Calculated properties

MgAl₂S₄ in #74 / r²SCAN, quasi-harmonic to first order, at constant pressure, with the electrons' part, if any / r2SCAN isobaric heat capacity at room temperature 148.4 J/(mol K)
Nb₈V in #139 / r²SCAN / distance to the convex hull 24 meV atom⁻¹ / atomisation energy per atom 6.22 eV/atom / DOS at the Fermi level 1.23 per eV per atom / band value of the electronic specific heat coefficient 26.10 mJ/(mol K²) / mass density 8.31 g cm⁻³
Sc₂Mg₃ in #166 / r²SCAN / distance to the convex hull 67 meV atom⁻¹ / atomisation energy per atom 2.61 eV/atom / DOS at the Fermi level 0.66 per eV per atom / band value of the electronic specific heat coefficient 7.80 mJ/(mol K²) / mass density 2.27 g cm⁻³
ZrNiGa in #189 / r²SCAN / distance to the convex hull 0.0 meV atom⁻¹ / atomisation energy per atom 5.09 eV/atom / DOS at the Fermi level 0.29 per eV per atom / band value of the electronic specific heat coefficient 2.04 mJ/(mol K²) / mass density 7.82 g cm⁻³
Ca2Zn2Sn3 in Cmcm / r²SCAN / distance to the convex hull 81 meV atom⁻¹ / atomisation energy per atom 2.84 eV/atom / DOS at the Fermi level 0.26 per eV per atom / band value of the electronic specific heat coefficient 4.34 mJ/(mol K²) / mass density 5.41 g cm⁻³ / formation energy per atom including spin-orbit coupling -0.426 eV/atom
CoNiCu₆ in #65 / PBEsol+DMFT / Sommerfeld coefficient γ 36.128 mJ/(mol K²)
WTiN in #10 / PBEsol+DMFT / Sommerfeld coefficient γ 4.098 mJ/(mol K²)
TiPt₆Ga in #123 / r²SCAN / distance to the convex hull 0.0 meV atom⁻¹ / atomisation energy per atom 5.93 eV/atom / DOS at the Fermi level 0.50 per eV per atom / band value of the electronic specific heat coefficient 9.44 mJ/(mol K²) / mass density 17.84 g cm⁻³ / formation energy per atom including spin-orbit coupling -0.699 eV/atom
Ag₃MnF₈ in #148 / r²SCAN+U / distance to the convex hull 0.0 meV atom⁻¹ / DOS at the Fermi level 0.41 per eV per atom / band value of the electronic specific heat coefficient 11.5 mJ/(mol K²) / mass density 5.45 g cm⁻³
MgNiGe₃ in #65 / r²SCAN / distance to the convex hull 126 meV atom⁻¹ / atomisation energy per atom 3.69 eV/atom / DOS at the Fermi level 0.26 per eV per atom / band value of the electronic specific heat coefficient 3.05 mJ/(mol K²) / mass density 5.80 g cm⁻³
Ag2CdSiTe2Se2 in C2 / r²SCAN+rVV10 / heat capacity Cv at 50 K 92.8 J/(mol K) / heat capacity Cv at 100 K 144.8 J/(mol K) / heat capacity Cv at 200 K 179.2 J/(mol K) / heat capacity Cv at 298 K 189.6 J/(mol K) / heat capacity Cv at 600 K 196.8 J/(mol K) / heat capacity Cv at 1000 K 198.4 J/(mol K)
Ba₂PdAu in #225 / r²SCAN / distance to the convex hull 40 meV atom⁻¹ / atomisation energy per atom 3.55 eV/atom / DOS at the Fermi level 0.48 per eV per atom / band value of the electronic specific heat coefficient 4.56 mJ/(mol K²) / mass density 7.93 g cm⁻³ / formation energy per atom including spin-orbit coupling -0.640 eV/atom
La₅YAs₆ in #12 / r²SCAN+rVV10 / distance to the convex hull 13 meV atom⁻¹ / atomisation energy per atom 5.48 eV/atom / DOS at the Fermi level 0.03 per eV per atom / band value of the electronic specific heat coefficient 0.8 mJ/(mol K²) / mass density 5.96 g cm⁻³
PdB in #63 / PBEsol+DMFT / Sommerfeld coefficient γ 1.632 mJ/(mol K²)
Ba₂Cu(BO₃)₂ in #12 / r²SCAN / heat capacity Cv at 50 K 45 J/(mol K) / heat capacity Cv at 100 K 99 J/(mol K) / heat capacity Cv at 200 K 157 J/(mol K) / heat capacity Cv at 298 K 190 J/(mol K) / heat capacity Cv at 600 K 240 J/(mol K) / heat capacity Cv at 1000 K 260 J/(mol K)
Ba₂Sn₂S₅ in #12 / r²SCAN+rVV10 / distance to the convex hull 115 meV atom⁻¹ / atomisation energy per atom 4.31 eV/atom / DOS at the Fermi level 0.05 per eV per atom / band value of the electronic specific heat coefficient 0.99 mJ/(mol K²) / mass density 4.40 g cm⁻³ / formation energy per atom including spin-orbit coupling -1.328 eV/atom